crystal & theory & remark & result \\
\hline
PbHf0.5Ge0.5O3/YScO3 on PbHf0.5Ge0.5O3(001) & a dielectric-dependent hybrid with spin–orbit coupling & - & hole barrier from the first layer into the second 0.644 eV; theoretical first layer's gap 3.421 eV; theoretical second layer's gap 6.596 eV \\
Al0.4375Ga0.5625As/Hg0.4375Mg0.5625S0.5625Se0.4375 on In0.6875Al0.3125P(110) & HSE06 with spin–orbit coupling & - & hole barrier from the first layer into the second 1.01 eV; theoretical first layer's gap 1.59 eV; theoretical second layer's gap 1.89 eV \\
β-Al$_{0.5}$In$_{0.25}$Ga$_{1.25}$O$_{3}$/β-Ga$_{2}$O$_{3}$ interface on β-Al$_{0.25}$In$_{0.25}$Ga$_{1.5}$O$_{3}$(010) & a dielectric-dependent hybrid with spin–orbit coupling & this method failed a lab check: barrier for holes & hole barrier from the first layer into the second 0.0636 eV \\
β-Ga$_{2}$O$_{3}$/β-(In$_{x}$Ga$_{1-x}$)$_{2}$O$_{3}$ (x = 0.125) interface on β-Al$_{0.5}$In$_{0.5}$GaO$_{3}$(010) & a dielectric-dependent hybrid with spin–orbit coupling & this method failed a lab check: barrier for holes & hole barrier from the first layer into the second 0.0805 eV \\
zinc oxide/Mg$_{0.125}$Cd$_{0.25}$Zn$_{0.625}$O interface on ZnO(10$\bar{1}$0) & HSE06 with spin–orbit coupling & this method failed a lab check: barrier for holes & hole barrier from the first layer into the second -0.0345 eV \\
β-Al$_{0.25}$In$_{0.25}$Ga$_{1.5}$O$_{3}$/β-(Al$_{x}$Ga$_{1-x}$)$_{2}$O$_{3}$ (x = 0.625) interface on β-Al$_{0.25}$Ga$_{1.75}$O$_{3}$(010) & a dielectric-dependent hybrid with spin–orbit coupling & this method failed a lab check: barrier for holes & hole barrier from the first layer into the second 0.071 eV \\
In$_{x}$Al$_{1-x}$P (x = 0.4375)/GaAs$_{1-x}$P$_{x}$ (x = 0.375) interface on GaAs(001) & HSE06 with spin–orbit coupling & - & hole barrier from the first layer into the second -0.692 eV; theoretical first layer's gap 2.177 eV; theoretical second layer's gap 1.605 eV \\
β-(Al$_{x}$Ga$_{1-x}$)$_{2}$O$_{3}$ (x = 0.25)/β-Al$_{0.5}$In$_{0.25}$Ga$_{1.25}$O$_{3}$ interface on β-Ga$_{2}$O$_{3}$(001) & a dielectric-dependent hybrid with spin–orbit coupling & this method failed a lab check: barrier for holes & hole barrier from the first layer into the second -0.028 eV \\
β-(Al$_{x}$Ga$_{1-x}$)$_{2}$O$_{3}$ (x = 0.375)/β-(Al$_{x}$Ga$_{1-x}$)$_{2}$O$_{3}$ (x = 0.25) interface on β-Al$_{1.5}$Ga$_{0.5}$O$_{3}$($\bar{2}$01) & a dielectric-dependent hybrid with spin–orbit coupling & this method failed a lab check: barrier for holes & hole barrier from the first layer into the second -0.097 eV \\
CdS0.8125Se0.1875/InP on InP(110) & HSE06 with spin–orbit coupling & - & hole barrier from the first layer into the second -0.744 eV; theoretical first layer's gap 1.914 eV; theoretical second layer's gap 1.384 eV \\
CdS$_{1-x}$Te$_{x}$ (x = 0.5625)/gallium antimonide interface on GaSb(110) & HSE06 with spin–orbit coupling & - & hole barrier from the first layer into the second -0.999 eV; theoretical first layer's gap 1.251 eV; theoretical second layer's gap 0.593 eV \\
In$_{x}$Al$_{1-x}$P (x = 0.4375)/In$_{x}$Al$_{1-x}$P (x = 0.125) interface on GaAs(001) & HSE06 with spin–orbit coupling & - & hole barrier from the first layer into the second 0.034 eV; theoretical first layer's gap 2.177 eV; theoretical second layer's gap 1.949 eV \\